{"compound": "monoclinic Li₂ZnSnSeTe₃", "space_group": "Cm, No. 8", "method": "vdW-DF2", "cell volume V (16 atoms) [Å³]": 513.0}
{"compound": "orthorhombic Pd₃Cu₂Ge", "space_group": "Cmmm, No. 65", "method": "DFT-r2SCAN", "unit-cell volume (12 atoms) [Å³]": 164.3}
{"compound": "ScGaN2", "space_group": "P-3m1", "method": "DFT-PBEsol", "cell volume V [Å³]": 123.4, "number of atoms in the cell": 12}
{"compound": "cubic ordered Ca₀.₂₅Ba₀.₇₅", "space_group": "Fm3̄m, No. 225", "method": "SCAN", "conventional cell volume (16 atoms) [Å³]": 935.7, "volume per atom [Å³]": 58.48}
{"compound": "hexagonal In₂AlB₃N₆", "space_group": "P6̄, No. 174", "method": "PET-OMAD-S+D3(BJ) (machine-learned potential)", "unit cell volume [Å³]": 147.6, "number of formula units Z": 1}
{"compound": "tetragonal BaPdAlSi₂", "space_group": "I4mm, No. 107", "method": "mBEEF", "unit cell volume [Å³]": 205.1, "number of atoms in the cell": 10}
{"compound": "rhombohedral CeCr₃(BO₃)₄", "space_group": "R32, No. 155", "method": "r2SCAN+U", "volume of the unit cell (hexagonal axes) [Å³]": 597.0, "number of formula units Z": 3}
{"compound": "B2 AgMg", "method": "DFT-r2SCAN", "remark": "doubtful", "volume of the conventional unit cell [Å³]": 35.84, "number of formula units Z": 1}
{"compound": "hexagonal SrPdP", "space_group": "P6̄m2, No. 187", "method": "r2SCAN+D3(BJ)-ATM+SOC", "unit cell volume (Z = 1) [Å³]": 65.26}
{"compound": "trigonal Mg₂Hg₄Se₅Te", "space_group": "P3m1, No. 156", "method": "DFT-HSE06", "unit cell volume (Z = 1) [Å³]": 353.4, "volume per atom [Å³]": 29.45}
{"compound": "orthorhombic NbVNi₄", "space_group": "Pmmn, No. 59", "method": "DFT-r2SCAN", "cell volume (12 atoms) [Å³]": 143.5, "volume per atom [Å³]": 11.96}
{"compound": "monoclinic CoMnV₄O₁₂", "space_group": "C2/m, No. 12", "method": "r2SCAN+U", "volume of the unit cell (Z = 2) [Å³]": 403.2}
{"compound": "Sc2InSbO6", "space_group": "R3", "method": "DFT-HSE06", "volume of the unit cell (hexagonal axes, 30 atoms) [Å³]": 381.6}
{"compound": "monoclinic CoPtO₄", "space_group": "P2₁/c, No. 14", "method": "DFT-r2SCAN", "unit cell volume [Å³]": 106.4, "number of atoms in the cell": 12}
{"compound": "orthorhombic SrMgPdSi₂", "space_group": "F222, No. 22", "method": "WC", "cell volume V (20 atoms) [Å³]": 387.7, "volume per atom [Å³]": 19.38}
{"compound": "trigonal RuCo₂", "space_group": "P3̄m1, No. 164", "method": "SevenNet-l3i5 (machine-learned potential)", "unit cell volume [Å³]": 36.19, "number of formula units Z": 1}
{"compound": "CdIn2GeAs4", "space_group": "I-42m", "method": "DFT-r2SCAN", "cell volume V (16 atoms) [Å³]": 429.8}
{"compound": "cubic Pd", "space_group": "Fm3̄m, No. 225", "method": "MEAM (force field)", "unit-cell volume (4 atoms) [Å³]": 58.82}
{"compound": "NaGdCoWO6", "space_group": "P21", "method": "DFT-r2SCAN", "unit cell volume [Å³]": 231.2, "number of atoms in the cell": 20}
{"compound": "xenotime TmPO₄", "method": "RPBE", "unit cell volume (Z = 4) [Å³]": 293.3}
{"compound": "monoclinic BaPd₈P₂", "space_group": "C2/m, No. 12", "method": "DFT-r2SCAN", "unit cell volume (Z = 2) [Å³]": 367.8, "volume per atom [Å³]": 16.72}
{"compound": "hexagonal KSrSb", "space_group": "P6₃/mmc, No. 194", "method": "DFT-PBEsol", "cell volume [Å³]": 204.9, "number of formula units Z": 2}
{"compound": "Ga4SnSb2Te", "space_group": "I-42m", "method": "DFT-PBEsol", "cell volume (16 atoms) [Å³]": 464.9}
{"compound": "Hg5SeTe4", "space_group": "I-4m2", "method": "DFT-PBEsol", "cell volume [Å³]": 671.1, "number of formula units Z": 2, "volume per atom [Å³]": 33.55}